Compound & Symmetry & Functional & Result \\
\hline
tetragonal Sc2Rh5BeB2 & P4/mbm & r2SCAN meta-GGA & volume of the unit cell 250.0 Å³; number of formula units Z 2 \\
W4Se5S3 & Cm & rev-vdW-DF2 & volume of the unit cell 472.1 Å³; number of atoms in the cell 24 \\